Computed values

Ca2IrGaO6 in C2/m, Al_Ga, site fraction 1/4 by hybrid DFT (HSE06) -> substitution energy -2.93 eV
Ni2MnS6 in C2/m by r2SCAN+rVV10 shifted to the HSE06 gap -> calculated E_onset − Eg 0.39 eV, optical absorption edge at 10 μm⁻¹ (direct transitions only) 1.32 eV, α_direct at λ = 589 nm 58 per μm, photovoltaic efficiency limit of a 0.5 μm film from direct optical transitions 11.0 %
FeGa2S4 in P-42m by DFT (PBEsol) (remark: not the ground state) -> softest optical mode frequency at q = 0 (negative if unstable) 96.13 cm⁻¹
Rh2CoBi in I4/mmm, uud state by HSE12s -> calculated E_gap 0.00 eV